Calculated properties

Tb4IrIn (F-43m) by r2SCAN => average partial charge on terbium by Bader partitioning 1.03 e, average partial charge on iridium by Bader partitioning -2.60 e, average partial charge on indium by Bader partitioning -1.47 e
C12H17FN2O3 (P-1) by r²SCAN+rVV10 shifted to the HSE06 gap => refractive index n (λ → ∞) 1.67, ion-clamped dielectric constant 2.77, real part of the complex refractive index at 589 nm 1.70, double refraction at long wavelengths 0.285, birefringence at 589 nm 0.333, Abbe's number 26
monoclinic IrSnS (P2_1/c, #14), n-type carriers by HSE06 with spin–orbit coupling => thermoelectric power at 300 K and a carrier density of 1e+18 cm⁻³ -487 μV K⁻¹, thermoelectric power at 300 K and a carrier density of 1e+19 cm⁻³ -298 μV K⁻¹, thermoelectric power at 300 K and a carrier density of 1e+20 cm⁻³ -143 μV K⁻¹, thermoelectric power at 300 K and a carrier density of 1e+21 cm⁻³ -47 μV K⁻¹
Ti2CoCu (Fm-3m) by r2SCAN => unscreened Drude plasma energy 4.00 eV, position of the lowest plasmon resonance 7.76 eV, solar absorptivity of the opaque material 46 %, daylight transmission at 10 nm thickness 29 %, average interband dielectric loss factor ε″ over the 800–2500 nm band 35
orthorhombic Ba5Sb4 (Cmce, #64), C_{Sb}, at (0, 0.11, 0.61), Wyckoff 8f, defect E_form minimized over allowed chemical potentials by r²SCAN+rVV10 with HSE06 band edges => midgap formation energy 3.86 eV
monoclinic UInTl2Te4 (P2/m, #10) by r²SCAN+rVV10 => Te-5s N(EF) per eV per Te atom 0.006, Te-5p N(EF) per eV per Te atom 0.12
tetragonal CoTa2 (I4/mcm, #140), (110) in-plane biaxial strain of -1% by optB88-vdW (remark: doubtful: the average over energy may be far from the value at the Fermi level itself, and can even change the other way) => electronic density of states near the Fermi level (within about 0.2 eV) 0.826 states/eV per atom
orthorhombic Al6Cu2Ni (Immm, #71) by r2SCAN => resistivity–mean free path product along the worst axis 9.71 ×10⁻¹⁶ Ω m²
orthorhombic Al5MgSc6 (Cmmm, #65) by r2SCAN => avg. Bader vol. (Sc) 13.2 Å^3, avg. Bader vol. (Mg) 7.8 Å^3, avg. Bader vol. (Al) 29.9 Å^3
cubic Ir3Co (Pm-3m, #221) by PET-OMAD-S (machine-learned potential) => average volume per atom 13 A^3/atom
tetragonal ScBaTe2F (P4/mmm, #123) by r²SCAN+rVV10 => CBM effective mass 0.30 m_e
hexagonal AlCdCe3S7 (P6_3, #173) by r2SCAN => K/μ 1.75, longitudinal sound velocity 4.19 km/s, transverse elastic wave velocity vt 2.39 km/s, mean sound speed 2.66 km/s, TD 278 K, glass limit of κ_lat 0.62 W/m·K